With derived from perturbation theory for the dielectric response (r²SCAN), we obtain for zircon-type scandium phosphate (I4_1/amd) a maximum refractive index n over all polarization directions of 1.97 and a max. principal BEC of Sc of 4.11 e. Calculations on Cd1 Zr1 (P4/nmm) with PBEsol with the coupling to phonons yield a Sommerfeld coefficient of 5.11 mJ/(mol K²). With HSE06, we obtain for Bi1 O12 Re3 (P6_3/m) a calculated E_g^dir of 4.81 eV. With PET-OMAD-S (machine-learned potential), we obtain for HfMoCP (P3m1) a lowest q = 0 optical phonon frequency ν_opt (minus sign if imaginary) of 144.1 cm⁻¹. With SCAN, we obtain for rock-salt RbF (Fm-3m) an isotropic shear modulus μ (Hill approximation) of 14.63 GPa, a VRH-averaged elastic modulus E of 38.14 GPa, a second-order elastic constant C11 of 69.76 GPa, a second-order elastic constant C12 of 13.61 GPa and a second-order elastic constant C44 of 9.16 GPa. As measured, it has a shear modulus of 13 GPa (rocksalt), a Young's modulus of 33.35 GPa (NaCl structure, polycrystal, 298 K, Voigt-Reuss-Hill average of single-crystal constants, from single-crystal elastic constants), a C11 of 57 GPa (rock salt, single crystal), a C12 of 14 GPa (295 K) and a C44 of 9.6 GPa (rocksalt, low-temperature limit). With PBE, we obtain for Lu4Rh7Ge6 (Im-3m) a magnetic moment of 0.00 μB/atom. Calculations on cesium peroxide (Immm) (+2.4% (001) biaxial strain, out-of-plane dimension fixed) with r²SCAN yield an E_strain of 4.539 meV/atom and an average in-plane stress (σ_xx + σ_yy)/2 (tensile > 0) of 1.253 GPa. Calculations on Al2 Be3 F14 Na2 (P1) with r²SCAN+rVV10 yield a crystal density of 2.45 g/cc, an energy relative to the most stable decomposition products of 19 meV/atom and a cohesive energy of 5.19 eV per atom.